{"compound": "Cd2Al", "space_group": "P-62m", "method": "HISS", "volume of the conventional unit cell [Å³]": 190.9, "number of formula units Z": 3}
{"compound": "intermetallic ScAu", "space_group": "Pm-3m", "method": "r2SCAN", "volume of the conventional unit cell [Å³]": 38.76, "number of atoms in the cell": 2}
{"compound": "Pb₂Br₂ICl", "space_group": "Pm", "method": "optPBE-vdW", "volume of the conventional unit cell [Å³]": 228.5, "number of formula units Z": 1}
{"compound": "calcium gold tin nitride (Ca₄AuSnN₂)", "space_group": "Amm2", "method": "PBEsol", "volume of the conventional unit cell (Z = 2) [Å³]": 325.6}
{"compound": "ThAsO", "space_group": "P4/nmm", "method": "PBE", "volume of the conventional unit cell (Z = 2) [Å³]": 115.6}
{"compound": "body-centered tetragonal erbium rhodium boride", "method": "r2SCAN", "volume of the conventional unit cell (72 atoms) [Å³]": 828.0, "volume per atom [Å³]": 11.50}
{"compound": "CaBeSbH", "space_group": "P3m1", "method": "HSE06", "volume of the conventional unit cell (4 atoms) [Å³]": 69.10}
{"compound": "Ba3Ti2SnO9", "space_group": "Cmmm", "method": "SevenNet-l3i5 (machine-learned potential)", "volume of the conventional unit cell [Å³]": 409.1, "number of formula units Z": 2}
{"compound": "SbGaO₃", "space_group": "Pm-3m", "method": "r2SCAN", "volume of the conventional unit cell [Å³]": 56.26, "number of atoms in the cell": 5}
{"compound": "SnGe7C2", "space_group": "I-4m2", "method": "r2SCAN", "volume of the conventional unit cell [Å³]": 382.6, "number of formula units Z": 2, "volume per atom [Å³]": 19.13}
{"compound": "hexagonal YAlO3", "space_group": "P63/mmc", "method": "PBEsol", "volume of the conventional unit cell [Å³]": 116.9, "number of atoms in the cell": 10, "volume per atom [Å³]": 11.69}
{"compound": "gallium antimonide", "space_group": "P4/nmm", "method": "r²SCAN+rVV10", "volume of the conventional unit cell (4 atoms) [Å³]": 103.1}
{"compound": "rocksalt uranium nitride", "method": "r2SCAN", "volume of the conventional unit cell [Å³]": 118.4, "number of formula units Z": 4, "volume per atom [Å³]": 14.80}
{"compound": "intermetallic MgPtIn", "space_group": "F-43m", "method": "r2SCAN", "volume of the conventional unit cell [Å³]": 252.3, "number of formula units Z": 4, "volume per atom [Å³]": 21.03}
{"compound": "intermetallic Li₂ZnPb", "space_group": "Fm-3m", "method": "r2SCAN", "volume of the conventional unit cell [Å³]": 284.0, "number of atoms in the cell": 16}
{"compound": "barium hafnium oxide (Ba₆HfO₈)", "space_group": "Fm-3m", "method": "SevenNet-0 (machine-learned potential)", "volume of the conventional unit cell (60 atoms) [Å³]": 1277}
{"compound": "intermetallic WCu₄", "space_group": "I4/m", "method": "vdW-DF3-opt1", "volume of the conventional unit cell [Å³]": 122.9, "number of formula units Z": 2, "volume per atom [Å³]": 12.29}
{"compound": "Cs2Al2S3Br2", "space_group": "P-1", "method": "PBE", "volume of the conventional unit cell (18 atoms) [Å³]": 667.1, "volume per atom [Å³]": 37.06}
{"compound": "Sc6Ni7Zn16", "space_group": "Fm-3m", "method": "r2SCAN", "volume of the conventional unit cell (Z = 4) [Å³]": 1685, "volume per atom [Å³]": 14.53}
{"compound": "TiIrCoAl", "space_group": "F-43m", "method": "LDA", "volume of the conventional unit cell [Å³]": 205.4, "number of atoms in the cell": 16}
{"compound": "SbP5", "space_group": "Cm", "method": "rev-vdW-DF2", "volume of the conventional unit cell (Z = 2) [Å³]": 241.7}
{"compound": "PbGeTi₂O₆", "space_group": "I4mm", "method": "LDA", "remark": "doubtful: it relaxed to a cell whose proportions differ from the given one's by over 8%", "volume of the conventional unit cell [Å³]": 243.6, "number of formula units Z": 2}
{"compound": "K3TiTe3", "space_group": "Cmce", "method": "r²SCAN+rVV10", "volume of the conventional unit cell [Å³]": 2140, "number of formula units Z": 8}
{"compound": "zinc indium bismuth telluride (ZnIn₃BiTe₄)", "space_group": "P1", "method": "r²SCAN+D3(BJ)", "volume of the conventional unit cell (9 atoms) [Å³]": 311.3}
{"compound": "scandium indium nitride (Sc₃InN₄)", "space_group": "P4/mmm", "method": "PBEsol", "volume of the conventional unit cell [Å³]": 92.53, "number of formula units Z": 1}
{"compound": "C54 titanium digermanide", "method": "PET-OMAD-S (machine-learned potential)", "volume of the conventional unit cell (24 atoms) [Å³]": 371.6}
{"compound": "BaMg2AgSi", "space_group": "I4mm", "method": "r2SCAN", "volume of the conventional unit cell [Å³]": 251.4, "number of formula units Z": 2}
{"compound": "TlAsO₃", "space_group": "R-3", "method": "r2SCAN", "volume of the conventional unit cell (hexagonal axes) [Å³]": 505.2, "number of formula units Z": 6}
{"compound": "kotulskite (palladium monotelluride)", "method": "PBEsol", "volume of the conventional unit cell (Z = 2) [Å³]": 83.79}
{"compound": "Al₃P₂As", "space_group": "C222", "method": "PET-OMAD-S (machine-learned potential)", "volume of the conventional unit cell (24 atoms) [Å³]": 509.5}
{"compound": "HfTaSi2O7", "space_group": "C2", "method": "PBEsol", "volume of the conventional unit cell [Å³]": 256.7, "number of atoms in the cell": 22, "volume per atom [Å³]": 11.67}
{"compound": "zirconium platinum germanide (Zr₂PtGe₂)", "space_group": "C2/m", "method": "r2SCAN", "volume of the conventional unit cell (20 atoms) [Å³]": 362.8}